DFT results

At the DFT-PBEsol level, Sn6AlGa2N3 (C2/m) shows a cell volume V of 446.2 Å³ and a number of formula units Z of 2.
According to DFT-PBEsol, Al4PAsSb2 (Cm) has a cell volume V (16 atoms) of 403.2 Å³.